r2SCAN run on SrY2RhO6 [P21/c] finished: elastic constant (C44) = 55.2 GPa, elastic constant (C55) = 66.0 GPa, elastic constant (C66) = 40.4 GPa, elastic constant (C15) = 3.0 GPa, elastic constant (C25) = -5.8 GPa, elastic constant (C35) = 8.5 GPa
r2SCAN run on Sc2RuAl [P4/mmm] (remark: metallic, and in good metals electrons carry most of the heat) finished: bulk over shear modulus = 1.72, longitudinal sound speed = 6.19 km/s, transverse sound speed = 3.54 km/s, mean sound speed = 3.93 km/s, Debye temperature = 448 K, minimum lattice thermal conductivity = 1.1 W/(m K)
r2SCAN run on Ba₂CoNi₄Ge₄ [C2/m, no. 12] finished: resistivity times mean free path along worst axis = 47.5 ×10⁻¹⁶ Ω m²
r2SCAN run on Mg₃Si₆As₈ [P4₃32, no. 212] finished: energy above hull = 0.0 meV/atom, cohesive energy = 3.63 eV/atom, density = 3.53 g/cm³
r2SCANh run on PbGa₂O₄ [Ama2, no. 40] finished: static dielectric constant = 17.6
r2SCAN run on defect chalcopyrite HgAl₂S₄, at 600 kelvin finished: lattice thermal conductivity (a) = 1.1 W/(m K), lattice thermal conductivity (b) = 1.1 W/(m K), lattice thermal conductivity (c) = 1.3 W/(m K)
r2SCAN run on La2ThS5 [Pnma], at 300 K finished: lattice thermal conductivity within one 100 nm grain (a) = 1.4 W/(m K), lattice thermal conductivity within one 100 nm grain (b) = 1.9 W/(m K), lattice thermal conductivity within one 100 nm grain (c) = 1.6 W/(m K)
r2SCAN run on MgYIr2Ga2 [P-3m1] finished: lowest optical phonon at the zone centre (negative if imaginary) = 75.34 cm⁻¹
r2SCAN run on V3W3Ge2 [R32] finished: mean Bader basin volume (V) = 10.2 Å³, mean Bader basin volume (W) = 17.1 Å³, mean Bader basin volume (Ge) = 15.9 Å³
PBEsol run on Ta₄W [I4/m, no. 87] finished: magnetic moment = 0.00 μB per atom
r2SCAN+rVV10 run on KTlHgSnTe₄ [I222, no. 23] (remark: without LO-TO splitting) finished: highest zone-center phonon = 187 cm⁻¹
r2SCAN+SOC run on AuSbO₃ [C2/m, no. 12], electron carriers (remark: The undoped crystal's own electrons and holes change the coefficient by 10 μV/K or more up to 10²⁰ per cm³ at 300 K, up to 10²⁰ at 600 K and up to 10²⁰ at 900 K, and the second set's often at heavier doping and lower temperature too. Those values hang on the overlap, and on giving electrons and holes the same relaxation time. r2SCAN can close a real gap. HSE06 gives these bands a gap of 0.44 eV) finished: Seebeck coefficient at 300 K (doping 1e+18 per cm³) = -14 μV/K, Seebeck coefficient at 300 K (doping 1e+19 per cm³) = -26 μV/K, Seebeck coefficient at 300 K (doping 1e+20 per cm³) = -78 μV/K, Seebeck coefficient at 300 K (doping 1e+21 per cm³) = -16 μV/K
r2SCAN run on LiV₂Se₄ [C2/m, no. 12] finished: mean Bader charge (Li) = 0.90 e, mean Bader charge (V) = 1.40 e, mean Bader charge (Se) = -0.93 e
r2SCAN run on SrAcOsO₆ [P-31c, no. 163] finished: site moments (Os) = 0.46 μB
r2SCAN run on Cu3Ge [I4/mmm] finished: permittivity at 633 nm (ε1) = -15, permittivity at 633 nm (ε2) = 12
HSE06 run on CsFeCl₃·2H₂O [Pcca, no. 54] finished: calculated least direct gap = 4.04 eV
r2SCAN run on Ti₃RuCd₂ [P4/mmm, no. 123] finished: spin polarisation near the Fermi level = -2.63 %, largest spin moment on one atom = 0.975 μB
r2SCAN run on LaAuZnGa₂ [I-4m2, no. 119] finished: volume = 20.2 Å³ per atom
r2SCAN run on Mg₂Pd₃F₁₅ [P-1, no. 2] (remark: the magnetic order is undecided) finished: magnetic moment = 0.05 μB per atom
r2SCAN run on Fe₄Pd₇Pt [P-1, no. 2] finished: states at the Fermi level = 0.68 per eV per atom
r2SCAN run on CaGa₂Al₄ [P4₂/mnm, no. 136] finished: states at the Fermi level per eV per atom of its element (Ca 3d) = 0.16, states at the Fermi level per eV per atom of its element (Ga 4s) = 0.038, states at the Fermi level per eV per atom of its element (Ga 4p) = 0.17, states at the Fermi level per eV per atom of its element (Al 3p) = 0.15
r2SCAN with HSE06 band edges run on BaZn₂(AsO₄)₂ [P2₁/c, no. 14], barium vacancy defect (VBa), at the chemical potential limit most favorable to the defect finished: formation energy with Fermi level in mid gap = 2.45 eV
r2SCAN run on Hf2NbGa [P4/mmm] finished: elastic constant (C11) = 156 GPa, elastic constant (C12) = 129 GPa, elastic constant (C13) = 98.1 GPa, elastic constant (C33) = 164 GPa, elastic constant (C44) = 72.7 GPa, elastic constant (C66) = 63.3 GPa
PBEsol+DMFT run on Ta4CuNiAl4 [Amm2] finished: calculated band gap = 0.00 eV
r2SCAN+rVV10 run on XeTe4O4F20 [P-1] finished: mean Bader charge (Xe) = 2.01 e, mean Bader charge (Te) = 3.78 e, mean Bader charge (O) = -1.02 e, mean Bader charge (F) = -0.65 e
r2SCAN run on scandium monoselenide [P6₃/mmc, no. 194] finished: interband ε2 (0.5 eV) = 68, interband ε2 (0.75 eV) = 55, interband ε2 (1 eV) = 31, interband ε2 (1.25 eV) = 22, interband ε2 (1.5 eV) = 14, interband ε2 (2 eV) = 5.5
r2SCAN run on TiTaRh₂ [P4/mmm, no. 123] finished: mean Bader charge (Ti) = 1.38 e, mean Bader charge (Ta) = 1.11 e, mean Bader charge (Rh) = -1.25 e
r2SCAN+rVV10 run on Ca₄Bi₂O [P2₁/m, no. 11] finished: gap slope with pressure = 34.5 meV/GPa, calculated gap slope with log volume = -1.10 eV, calculated least direct gap slope with log volume = -1.10 eV, hydrostatic bulk modulus = 31.8 GPa
r2SCAN run on CuAl [Cm, no. 8] finished: elastic constant (C46) = 8.7 GPa
r2SCAN run on SrRuPdSn₂ [P4/nmm, no. 129] finished: volume = 22.9 Å³ per atom
r2SCAN run on ZrNbRu₂ [P4/mmm, no. 123] finished: electrons per atom (filled shells, Zr 4d) = 2.9, band centre from the Fermi level (filled shells, Zr 4d) = -3.26 eV, electrons per atom (filled shells, Nb 4d) = 4.0, band centre from the Fermi level (filled shells, Nb 4d) = -3.48 eV, electrons per atom (filled shells, Ru 4d) = 7.3, band centre from the Fermi level (filled shells, Ru 4d) = -3.30 eV
r2SCAN+rVV10 run on C₃H₆AuIN₂S [P2₁/c, no. 14] finished: electrons per atom (filled shells, Au 5d) = 9.6, band centre from the valence band top (filled shells, Au 5d) = -2.98 eV, electrons per atom (filled shells, C 2p) = 2.6, band centre from the valence band top (filled shells, C 2p) = -6.25 eV, electrons per atom (filled shells, N 2p) = 3.7, band centre from the valence band top (filled shells, N 2p) = -6.52 eV